DFT results

Compound; Symmetry; Method; Result
MoO₃; P4/nmm; r²SCAN; "field gradient Vzz (Mo) 14.1 ×10²¹ V/m²; field gradient's asymmetry (Mo) 0.00; quadrupole coupling size (Mo) 7.52 MHz; highest NQR line (Mo) 2.26 MHz"
ZrCu2Zn; P63/mmc; r²SCAN; "field gradient Vzz (Zr) -3.24 ×10²¹ V/m²; field gradient's asymmetry (Zr) 0.00; quadrupole coupling size (Zr) 13.8 MHz; highest NQR line (Zr) 4.14 MHz; field gradient Vzz (Cu) 0.61 ×10²¹ V/m²; field gradient's asymmetry (Cu) 0.00"
Ba2LaAg5S6; C2/m; r²SCAN; "field gradient Vzz (Ba) 2.49 ×10²¹ V/m²; field gradient's asymmetry (Ba) 0.74; quadrupole coupling size (Ba) 14.2 MHz; highest NQR line (Ba) 7.73 MHz; field gradient Vzz (La) 3.59 ×10²¹ V/m²; field gradient's asymmetry (La) 0.90"
Ti₈WBi₂; C2/m; r²SCAN; "field gradient Vzz (W) -35.5 ×10²¹ V/m²; field gradient's asymmetry (W) 0.55; field gradient Vzz (Bi) -16.3 ×10²¹ V/m²; field gradient's asymmetry (Bi) 0.48; quadrupole coupling size (Bi) 166 MHz; highest NQR line (Bi) 27.1 MHz"
YScPtCu; Amm2; r²SCAN; "field gradient Vzz (Y) -3.81 ×10²¹ V/m²; field gradient's asymmetry (Y) 0.08; field gradient Vzz (Sc) 1.96 ×10²¹ V/m²; field gradient's asymmetry (Sc) 0.07; quadrupole coupling size (Sc) 10.4 MHz; highest NQR line (Sc) 2.23 MHz"
Cs₃Rb₄AgF₈; C2/m; r²SCAN; "field gradient Vzz (Ag) 11.9 ×10²¹ V/m²; field gradient's asymmetry (Ag) 0.10"
ZrRhCu₂; I4̄m2; r²SCAN; "field gradient Vzz (Zr) -2.88 ×10²¹ V/m²; field gradient's asymmetry (Zr) 0.00; quadrupole coupling size (Zr) 12.3 MHz; highest NQR line (Zr) 3.68 MHz; field gradient Vzz (Rh) 1.07 ×10²¹ V/m²; field gradient's asymmetry (Rh) 0.00"
CaPd₆Sn₄; P6̄m2; r²SCAN; "field gradient Vzz (Ca) -1.00 ×10²¹ V/m²; field gradient's asymmetry (Ca) 0.00; quadrupole coupling size (Ca) 0.991 MHz; highest NQR line (Ca) 0.212 MHz"
TmPdZn; P6̄2m; r²SCAN; "field gradient Vzz (Zn) -1.01 ×10²¹ V/m²; field gradient's asymmetry (Zn) 0.96; quadrupole coupling size (Zn) 2.97 MHz; highest NQR line (Zn) 0.790 MHz"
Ba₃AgNbS₆; R3̄c; r²SCAN+rVV10; "field gradient Vzz (Ag) -2.16 ×10²¹ V/m²; field gradient's asymmetry (Ag) 0.00; field gradient Vzz (Ba) -6.35 ×10²¹ V/m²; field gradient's asymmetry (Ba) 0.68; quadrupole coupling size (Ba) 36.2 MHz; highest NQR line (Ba) 19.4 MHz"
LaYAgAu; Amm2; r²SCAN; "field gradient Vzz (Ag) 10.6 ×10²¹ V/m²; field gradient's asymmetry (Ag) 0.72"